Q: What does DFT (r2SCAN) give for the (010) surface plane of AuCs9O (Cmmm)?
A: The work function is 1.9 eV.

Q: What does DFT (r2SCAN) give for the (21-30) surface plane of In4Pt3Sr2 (P-62m) (Sr2Pt-terminated, with Pt beneath)?
A: The work function is 3.2 eV.